First-principles data

Q: What does DFT-r2SCAN give for cubic AlNiMnMg (F-43m)?
A: The formation energy is -0.2 eV/atom.

Task: estimate the DFT-r2SCAN result for tetragonal Am2ZnBaO5 (I4/mcm).
Answer: formation energy -2.8 eV/atom

Q: What does r2SCAN+U give for RaMn2O4 (P21/m)?
A: The formation energy is -2.3 eV/atom.

Q: What does DFT-PBEsol give for monoclinic MoW2ZrC4 (C2/m) (remark: doubtful: the cells may differ in a second way, such as a distortion that only some of them made, so their differences needn't come from the stated change)?
A: The formation energy is -0.2 eV/atom.

Task: estimate the DFT-r2SCAN result for La2Fe6Co6P7 (P-6).
Answer: formation energy -0.6 eV/atom

Task: estimate the r2SCAN+SOC result for tetragonal HgPdZr4 (P4/mmm).
Answer: formation energy -0.4 eV/atom

Task: estimate the DFT-r2SCAN result for tetragonal PtZrLa (P4/nmm).
Answer: formation energy -0.9 eV/atom

Task: estimate the DFT-r2SCAN result for rhombohedral Al2Ga2BAs5 (R3m).
Answer: formation energy -0.3 eV/atom

Task: estimate the DFT-r2SCAN result for Mg2Pd3Cu (P4/mmm).
Answer: formation energy -0.5 eV/atom

Q: What does r2SCAN+rVV10 give for rhombohedral Ag3K2CsSb2 (R-3m)?
A: The formation energy is -0.4 eV/atom.

Task: estimate the PET-MAD-S 1.6 (machine-learned potential) result for Li2RaSnSe4 (I-42m).
Answer: formation energy -1.3 eV/atom

Q: What does DFT-HSE06 give for hexagonal GaNi2La (P63/mmc)?
A: The formation energy is -0.5 eV/atom.

Q: What does DFT-PBEsol give for hexagonal SnZnCd (P63mc)?
A: The formation energy is 0.1 eV/atom.

Q: What does DFT-r2SCAN give for monoclinic YErO2Te (P21/m)?
A: The formation energy is -3.3 eV/atom.

Task: estimate the DFT-r2SCAN result for SrAg2Zn2 (I4/mmm).
Answer: formation energy -0.2 eV/atom

Q: What does DFT-PBEsol give for orthorhombic MgBaF4 (Cmc21)?
A: The formation energy is -3.7 eV/atom.